We ran r²SCAN+rVV10 on Mg2AuInSe4 in I-42m and found that its Au 5d orbital occupancy per atom is 9.8, its mean energy of the filled gold 5d states measured from the valence band edge is -2.48 eV, its In 5s orbital occupancy per atom is 1.0, its mean energy of the filled indium 5s states measured from the valence band edge is -6.40 eV, its In 5p orbital occupancy per atom is 1.6 and its Se 4p orbital occupancy per atom is 5.0. We ran r²SCAN+rVV10 on Cs2Y2PaSe6 in C2/m, #12 and found that its Cs 5p orbital occupancy per atom is 6.0, its mean energy of the filled cesium 5p states measured from the valence band edge is -9.62 eV, its Y 4d orbital occupancy per atom is 1.7, its Pa 6d orbital occupancy per atom is 2.4, its Pa 5f orbital occupancy per atom is 1.8 and its mean energy of the filled protactinium 5f states measured from the valence band edge is -1.04 eV. We ran DD-RSH-CAM on B on N's site in α-Si3N4 in P31c (site 2a at 0 0 0.29) and found that its trap level E_t − E_v (2+/+) is 0.61 eV, its trap depth E_c − E_t (2+/+) is 6.69 eV, its trap level E_t − E_v (+/0) is 1.19 eV, its trap depth E_c − E_t (+/0) is 6.11 eV, its trap level E_t − E_v (0/−) is 4.70 eV and its trap depth E_c − E_t (0/−) is 2.59 eV. We ran r²SCAN+rVV10 on RbTl3Pa2Se6 in C2/m, #12 and found that its size of the spin moment per protactinium atom with spin-orbit interaction included is 0.84 μB. When LaCuZn in C2/m, #12 is calculated with r²SCAN, the average QTAIM charge of La is 1.30 e, the average QTAIM charge of Cu is -0.77 e and the average QTAIM charge of Zn is -0.53 e. We ran r²SCAN on Ca2Zn3Al4Sn in P-4m2, #115 and found that its PDOS(E_F) of calcium 3d orbitals per eV per atom of Ca is 0.25, its PDOS(E_F) of zinc 3d orbitals per eV per atom of Zn is 0.008, its PDOS(E_F) of aluminum 3p orbitals per eV per atom of Al is 0.20, its PDOS(E_F) of tin 5s orbitals per eV per atom of Sn is 0.039 and its PDOS(E_F) of tin 5p orbitals per eV per atom of Sn is 0.16. When Sn on In's site in Sr2InTaO6 in P21/c is calculated with HSE, the trap level E_t − E_v (+/−) is 4.63 eV and the trap depth E_c − E_t (+/−) is 1.21 eV. We ran r²SCAN on half-Heusler TiCoAs and found that its powder SHG coefficient is 6.81 pm/V, its max. d_SHG (all polarizations parallel) is 9.30 pm/V, its index of refraction (n) is 4.201 and its Miller's delta is 0.001 pm/V.